| Compound | Symmetry | System | Theory | Electronic heat capacity coefficient γ [mJ/(mol K²)] | measured |
|---|---|---|---|---|---|
| Co2Pd2Ni3 | Imm2 | - | PBEsol+DMFT | 210.77 | - |
| ScNb2B6 | P6/mmm | - | PBEsol+DMFT | 4.905 | - |
| CsCl-type ruthenium aluminide (RuAl) | - | (110) biaxial strain, ε = -1% | PBEsol+DMFT | 4.452 | - |
| cubic titanium monocarbide (TiC) | - | -1% uniaxial strain parallel to [111] | PBEsol+DMFT | 0.700 | unstrained TiC (B1 (NaCl type), Fm-3m): Sommerfeld coefficient = 0.51 mJ/(mol K²) |
| CoAl3 | P63/mmc, No. 194 | - | PBEsol+DMFT | 1.864 | - |
| Sr2PdPtAg2Ge4 | C222, No. 21 | - | PBEsol+DMFT | 9.77 | - |
| V3Te | Pm-3n | - | PBEsol+DMFT | 8.228 | - |
| TiAu2Al | P4/mmm, No. 123 | - | PBEsol+DMFT | 12.576 | - |
| ScNi2Pt2Au | Imm2 | - | PBEsol+DMFT | 18.078 | - |
| Fe7Co | Fmmm, No. 69 | (110) surface plane, d_slab = 5.9 Å | PBEsol+DMFT | 69.344 | - |
| Rh5Co | P-3m1, No. 164 | (10-10) surface plane, d_slab = 6.9 Å | PBEsol+DMFT | 50.964 | - |
| CuAuO2 | P63/mmc, No. 194 | (10-10) surface plane, d_slab = 7.7 Å | PBEsol+DMFT | 5.032 | - |